Task: estimate the r²SCAN result for MgPd2Si [Cmcm].
Answer: E_above_hull 0.0 meV atom⁻¹, E_coh 4.33 eV atom⁻¹, density of states at the Fermi energy 0.28 per eV per atom, unrenormalized Sommerfeld coefficient γ0 2.64 mJ/(mol K²) and crystallographic density Dx 7.21 g cm⁻³

Q: What does r²SCAN give for Y2NiIr [P2_1/m]?
A: The E_above_hull is 6 meV atom⁻¹, the E_coh is 5.67 eV atom⁻¹, the density of states at the Fermi energy is 0.51 per eV per atom, the unrenormalized Sommerfeld coefficient γ0 is 4.76 mJ/(mol K²), the crystallographic density Dx is 8.54 g cm⁻³ and the DFT+SOC formation energy is -0.652 eV atom⁻¹.

Q: What does r²SCAN give for LaY2Cu4Ge4 [Immm]?
A: The E_above_hull is 26 meV atom⁻¹, the E_coh is 4.60 eV atom⁻¹, the density of states at the Fermi energy is 0.21 per eV per atom, the unrenormalized Sommerfeld coefficient γ0 is 5.6 mJ/(mol K²) and the crystallographic density Dx is 7.12 g cm⁻³.

Q: What does r²SCAN give for Mg2InAl [I4/mmm]?
A: The E_above_hull is 52 meV atom⁻¹, the E_coh is 2.40 eV atom⁻¹, the density of states at the Fermi energy is 0.36 per eV per atom, the unrenormalized Sommerfeld coefficient γ0 is 3.40 mJ/(mol K²) and the crystallographic density Dx is 3.82 g cm⁻³.

Q: What does r²SCAN give for La6AuIn5 [Immm]?
A: The E_above_hull is 52 meV atom⁻¹, the E_coh is 3.90 eV atom⁻¹, the density of states at the Fermi energy is 0.82 per eV per atom, the unrenormalized Sommerfeld coefficient γ0 is 23.3 mJ/(mol K²), the crystallographic density Dx is 7.30 g cm⁻³ and the DFT+SOC formation energy is -0.653 eV atom⁻¹.

Task: estimate the r²SCAN result for Mn2Zn5Ga [Pbam].
Answer: E_above_hull 0.0 meV atom⁻¹, E_coh 2.20 eV atom⁻¹, density of states at the Fermi energy 0.26 per eV per atom, unrenormalized Sommerfeld coefficient γ0 4.88 mJ/(mol K²) and crystallographic density Dx 7.51 g cm⁻³

Task: estimate the r²SCAN result for EuAg2Al3 [P6/mmm].
Answer: E_above_hull 0.0 meV atom⁻¹, E_coh 3.46 eV atom⁻¹, density of states at the Fermi energy 0.39 per eV per atom, unrenormalized Sommerfeld coefficient γ0 5.52 mJ/(mol K²) and crystallographic density Dx 6.34 g cm⁻³

Q: What does r²SCAN give for La3Ni3Bi4 [I-43d]?
A: The E_above_hull is 83 meV atom⁻¹, the E_coh is 4.19 eV atom⁻¹, the density of states at the Fermi energy is 0.94 per eV per atom, the unrenormalized Sommerfeld coefficient γ0 is 22.1 mJ/(mol K²), the crystallographic density Dx is 9.61 g cm⁻³ and the DFT+SOC formation energy is -0.691 eV atom⁻¹.

Q: What does r²SCAN give for BaMg2PtAu [I4mm]?
A: The E_above_hull is 20 meV atom⁻¹, the E_coh is 3.65 eV atom⁻¹, the density of states at the Fermi energy is 0.41 per eV per atom, the unrenormalized Sommerfeld coefficient γ0 is 4.80 mJ/(mol K²), the crystallographic density Dx is 8.03 g cm⁻³ and the DFT+SOC formation energy is -0.725 eV atom⁻¹.

Q: What does r²SCAN give for Mg12CuIn3 [P4/mmm]?
A: The E_above_hull is 36 meV atom⁻¹, the E_coh is 2.04 eV atom⁻¹, the density of states at the Fermi energy is 0.36 per eV per atom, the unrenormalized Sommerfeld coefficient γ0 is 13.8 mJ/(mol K²) and the crystallographic density Dx is 3.42 g cm⁻³.

Task: estimate the r2SCAN+rVV10 result for TlBa3I2 [Immm].
Answer: E_above_hull 7 meV atom⁻¹, E_coh 3.26 eV atom⁻¹, density of states at the Fermi energy 0.55 per eV per atom, unrenormalized Sommerfeld coefficient γ0 7.74 mJ/(mol K²), crystallographic density Dx 5.45 g cm⁻³ and DFT+SOC formation energy -1.294 eV atom⁻¹

Task: estimate the r²SCAN result for LaHfB4 [P6/mmm].
Answer: E_above_hull 91 meV atom⁻¹, E_coh 6.55 eV atom⁻¹, density of states at the Fermi energy 0.30 per eV per atom, unrenormalized Sommerfeld coefficient γ0 4.20 mJ/(mol K²), crystallographic density Dx 8.51 g cm⁻³ and DFT+SOC formation energy -0.704 eV atom⁻¹

Task: estimate the r²SCAN result for Ca3PdPt6B2 [R-3m].
Answer: E_above_hull 0.0 meV atom⁻¹, E_coh 5.62 eV atom⁻¹, density of states at the Fermi energy 0.18 per eV per atom, unrenormalized Sommerfeld coefficient γ0 5.3 mJ/(mol K²), crystallographic density Dx 11.9 g cm⁻³ and DFT+SOC formation energy -0.866 eV atom⁻¹

Q: What does r²SCAN give for InTiS2 [R-3m]?
A: The E_above_hull is 19 meV atom⁻¹, the E_coh is 4.43 eV atom⁻¹, the density of states at the Fermi energy is 0.53 per eV per atom, the unrenormalized Sommerfeld coefficient γ0 is 4.96 mJ/(mol K²) and the crystallographic density Dx is 4.41 g cm⁻³.

Task: estimate the r2SCAN+rVV10 result for La3MgO [Pm-3m].
Answer: E_above_hull 0.0 meV atom⁻¹, E_coh 4.80 eV atom⁻¹, density of states at the Fermi energy 0.70 per eV per atom, unrenormalized Sommerfeld coefficient γ0 8.25 mJ/(mol K²) and crystallographic density Dx 5.72 g cm⁻³

Q: What does r²SCAN give for Mg6PdPt [R-3m]?
A: The E_above_hull is 72 meV atom⁻¹, the E_coh is 2.95 eV atom⁻¹, the density of states at the Fermi energy is 0.34 per eV per atom, the unrenormalized Sommerfeld coefficient γ0 is 6.48 mJ/(mol K²), the crystallographic density Dx is 5.26 g cm⁻³ and the DFT+SOC formation energy is -0.438 eV atom⁻¹.